Computed values

When interstitial Al in La4Al2O9 [P21/c] (in the growth that favours it most) is calculated with r²SCAN with HSE06 band edges (remark: further charges may be stable), the formation energy with Fermi level at valence band top (charge +3) is -9.73 eV, the formation energy with Fermi level at valence band top (charge +2) is -5.55 eV and the formation energy with Fermi level at valence band top (charge +1) is -1.52 eV.
We ran r2SCAN on CaIr₂Zn₃ [No. 191] and found that its states at the Fermi level per eV per atom of its element (Ca 3d) is 0.25, its states at the Fermi level per eV per atom of its element (Ir 5d) is 0.85 and its states at the Fermi level per eV per atom of its element (Zn 3d) is 0.016.
We ran r²SCAN+rVV10 on K₃Ce₂ThSe₆ [No. 12] and found that its magnetic moment is 0.0 μB per atom.
When Ag₃NbS₄ [No. 215] is calculated with r²SCAN+rVV10, the volume is 27 Å³ per atom.
We ran r2SCAN on Nb2CoB2 [Cmmm] and found that its nearest neighbours (B–B) is 1.80 Å, its nearest neighbours (Co–B) is 2.37 Å and its nearest neighbours (Nb–B) is 2.39 Å.
We ran LDA on a neutral O interstitial in SrPO3F [P21/c] (24-atom cell, from the pure elements) (remark: doubtful: it includes the strain energy of another functional's geometry) and found that its formation energy is 1.6 eV.
We ran r2SCAN on Mo₁₇Ni₂₃W₆₀ metallic glass (remark: a learned potential made the glass) and found that its density is 15.555 g/cm³, its mean coordination is 12.6, its mean bond length is 2.787 Å and its formation energy is 0.309 eV/atom.
We ran PET-MAD-S 1.6 (machine-learned potential) on Ca₃NP [No. 194] and found that its lowest optical phonon at the zone centre (negative if imaginary) is -42.01 cm⁻¹.
We ran r²SCAN+rVV10 on YCu₂ScTe₄ [No. 10] (at T = 300 K) and found that its lattice thermal conductivity is 1.8 W/(m K), its isotopically pure lattice thermal conductivity is 1.9 W/(m K), its lattice thermal conductivity in 100 nm grains is 1.3 W/(m K), its lattice thermal diffusivity is 1.2 mm²/s, its isochoric heat capacity is 1.50 MJ/(m³ K) and its heat capacity weighted anharmonic linewidth percent of frequency is 4.0.
When mobile electrons in CdZnSe₂ [No. 122] is calculated with HSE06 with spin–orbit coupling, the Seebeck coefficient at 900 K (doping 1e+18 per cm³) is -376 μV/K, the Seebeck coefficient at 900 K (doping 1e+19 per cm³) is -190 μV/K and the Seebeck coefficient at 900 K (doping 1e+20 per cm³) is -64 μV/K.
We ran r2SCAN on CoSi4 [I4/mmm] and found that its interband ε2 (0.5 eV) is 38, its interband ε2 (0.75 eV) is 30, its interband ε2 (1 eV) is 26, its interband ε2 (1.25 eV) is 27, its interband ε2 (1.5 eV) is 25 and its interband ε2 (2 eV) is 16.
We ran r2SCAN on VCoIrZn [No. 216] and found that its largest spin moment within a sphere is 1.60 μB.
When In₁₂GeBi₃ [No. 123] is calculated with r2SCAN, the states at the Fermi level per eV per atom of its element (In 5s) is 0.15, the states at the Fermi level per eV per atom of its element (In 5p) is 0.27, the states at the Fermi level per eV per atom of its element (Ge 4s) is 0.053, the states at the Fermi level per eV per atom of its element (Ge 4p) is 0.68, the states at the Fermi level per eV per atom of its element (Bi 6s) is 0.047 and the states at the Fermi level per eV per atom of its element (Bi 6p) is 0.57.
When Rb₃Ag₃P₂ [No. 166] (at T = 300 K) is calculated with r²SCAN+rVV10, the frequency below which heat is carried (50%) is 31 cm-1 and the frequency below which heat is carried (90%) is 83 cm-1.
We ran r2SCAN on Ti3SnC2 MAX phase [P63/mmc] and found that its ratio of the second-greatest to the greatest of the three principal plasma energies is 1, its share of sunlight that a flat surface absorbs is 47 %, its transmittance of daylight through a film 200 nm thick is 0.00 %, its plasmonic quality −ε1/ε2 at 555 nm is 0.00, its reflectance at 555 nm is 48 % and its contrast of the reflectance between polarisations at 555 nm is 6 points.
We ran r²SCAN with spin–orbit coupling on AgCuZrTe₃ [No. 12] (remark: The undoped crystal's own electrons and holes change the coefficient by 10 μV/K or more up to 10¹⁸ per cm³ at 300 K, up to 10¹⁹ at 600 K and up to 10²⁰ at 900 K, and the second set's often at heavier doping and lower temperature too. Those values hang on the gap, and on giving electrons and holes the same relaxation time. r2SCAN usually makes a gap too narrow. HSE06 gives these bands a gap of 0.54 eV) and found that its undoped conductivity over relaxation time (third, 300 K) is 0.0060 ×10¹⁸ per Ω m s, its undoped conductivity over relaxation time (third, 600 K) is 0.19 ×10¹⁸ per Ω m s and its undoped conductivity over relaxation time (third, 900 K) is 0.74 ×10¹⁸ per Ω m s.